DFT results

Compound, Symmetry, expt., Functional, Raman shift of the strongest line [cm^-1], Area percentage of the strongest Raman peak, Scattering efficiency of the strongest Raman line [×10⁻⁹ per cm per sr], Total Raman scattering efficiency [×10⁻⁹ per cm per sr], Average electronic dielectric constant
MgAl2Te3Se, "P1, no. 1", -, r2SCAN+rVV10 and r2SCAN, 102, 35, 1500, 4100, 6.04
Zn2NCl, "Pna21, no. 33", -, r2SCAN meta-GGA, 118, 24, 150, 630, 4.34
6R-PbI2, R-3m, "PbI2 (2H, P-3m1): electronic permittivity = 6.1 (in the basal plane)", r2SCAN+rVV10 and r2SCAN, 96, 71, 2100, 3000, 5.50
BiGa2OF7, Imm2, -, r2SCAN meta-GGA, 354, 27, 41, 150, 2.60
Cs3Ta(O2)4, "I-42m, no. 121", -, r2SCAN meta-GGA, 898, 22, 53, 240, 2.76
Y(SeO3)F, "P21/m, no. 11", -, r2SCAN meta-GGA, 866, 40, 140, 360, 2.81
LaTiNbO6, C2, -, r2SCAN meta-GGA, 620, 9, 130, 1500, 4.78
Sr3Ge2O7, I4/mmm, -, r2SCAN meta-GGA, 606, 44, 79, 180, 3.92
Ag3PS4, "Pmn21, no. 31", -, r2SCAN meta-GGA, 402, 42, 3100, 7400, 6.43
SbO2F, Cc, -, r2SCAN meta-GGA, 276, 42, 220, 520, 3.59
barium calcium gold antimonide (BaCaAuSb), "F-43m, no. 216", -, r2SCAN+rVV10 and r2SCAN, 116, 83, 8800, 11000, 19.25
calcium bismuth oxide (Ca4Bi6O13), "Amm2, no. 38", -, r2SCAN meta-GGA, 583, 14, 440, 3100, 4.98
pyrochlore Tm2Ti2O7, -, -, r2SCAN meta-GGA, 310, 60, 640, 1100, 5.39
bismuth magnesium indium oxide (BiMg2InO6), "R3, no. 146", -, r2SCAN meta-GGA, 624, 51, 1100, 2100, 4.54
LiCl, P63mc, "LiCl (NaCl structure, Fm-3m): electronic permittivity = 2.75 (290 K)", r2SCAN meta-GGA, 312, 38, 2.7, 7.3, 2.39
BeSiP2, I-42d, -, r2SCAN meta-GGA, 347, 23, 840, 3600, 8.68
half-Heusler ZrNiSn, F-43m, -, r2SCAN meta-GGA, 226, 67, 4000, 6000, 19.31
TaO(PO4), Cc, -, r2SCAN meta-GGA, 50, 61, 1100, 1800, 3.68
C24H20BCs, "I-42m, no. 121", -, r2SCAN+rVV10 and r2SCAN, 113, 12, 120, 1000, 2.69
SrMg3(CO3)4, "R32, no. 155", -, r2SCAN meta-GGA, 1127, 40, 35, 86, 2.63
SbB3O6, "C2, no. 5", -, r2SCAN meta-GGA, 585, 21, 84, 390, 3.25
cesium bismuth niobium oxide (CsBiNb2O7), "Pmc21, no. 26", -, r2SCAN meta-GGA, 237, 9, 230, 2600, 4.50
perovskite NdRhO3, -, -, r2SCAN meta-GGA, 320, 23, 1000, 4600, 9.13
magnesium mercury zinc selenide (Mg2HgZnSe4), "I-42m, no. 121", -, r2SCAN+rVV10 and r2SCAN, 166, 75, 700, 930, 5.93
Cu3VSe2S2, "Cmm2, no. 35", -, r2SCAN meta-GGA, 287, 27, 2200, 8000, 7.31
VOF3, P21/c, -, r2SCAN+rVV10 and r2SCAN, 935, 25, 740, 3000, 3.22
strontium tin oxide (SrSn2O3), "Pcca, no. 54", -, r2SCAN+rVV10 and r2SCAN, 122, 27, 370, 1400, 3.92